MgHg4Te5 in I-4, #82 was studied in r2SCAN, where its shear modulus equals 14 GPa and its Young's modulus equals 37 GPa.
YMnAl4 in Pmma was studied in r2SCAN, where its elastic constant (C44) equals 72.4 GPa, its elastic constant (C55) equals 66.7 GPa and its elastic constant (C66) equals 85.1 GPa.
Within r2SCAN, PdHg4 in Im-3m, #229 is found to have a states at the Fermi level of 0.23 per eV per atom.
NaAgV2O4F4 in P2/c was studied in r2SCAN, where its hydrostatic bulk modulus equals 58.5 GPa.
B vacancy in Cu2AlBSe4 in I-4 was studied in HSE06, where its transition level above valence band (-1/-2) equals 0.99 eV, its transition level below conduction band (-1/-2) equals 1.65 eV, its transition level above valence band (-2/-3) equals 1.42 eV and its transition level below conduction band (-2/-3) equals 1.21 eV.
chromium carbodiimide (Cr2(CN2)3) in R-3c, #167 was studied in r2SCAN, where its rms displacement along one axis at 298 K (Cr) equals 0.068 Å, its rms displacement along one axis at 298 K (C) equals 0.079 Å and its rms displacement along one axis at 298 K (N) equals 0.087 Å.
Mn(HF2)F3 in C2/c, #15 was studied in r2SCAN+U+rVV10 shifted to the HSE06 gap, where its refractive index at long wavelengths equals 1.66, its electronic permittivity equals 2.77, its refractive index at 589 nm equals 1.70, its birefringence at long wavelengths equals 0.182, its birefringence at 589 nm equals 0.200 and its Abbe number equals 25.
LiCaN in P21/c was studied in HSE06, where its calculated band gap equals 2.6 eV.
Within optB88-vdW, HfZrCu2 in P4mm, #99 (lattice fixed to that of HfZrAg2) is found to have a density of states within about 0.2 eV of the Fermi level of 0.652 states/eV per atom and a mean Fermi velocity of 4.114 10⁵ m/s.
Within r2SCAN, YRh2Pt3 in Cmmm is found to have a states at Fermi level with spin-orbit coupling of 0.67 per eV per atom and a cohesive energy with spin-orbit coupling of 5.62 eV/atom.
Fe(SO4)2 in R3, #146 was studied in r2SCAN+U, where its magnetisation equals 0.21 T.
Within r2SCAN+U+rVV10, copper(II) chromate (CuCrO4) in P-1, #2 is found to have a bulk modulus of 61 GPa.